Simulation summary

Ti2Ta2C3 [R-3m] | DFT (r2SCAN) | volume of the conventional unit cell (hexagonal axes, Z = 3): 247.8 Å³ | volume per atom: 11.80 Å³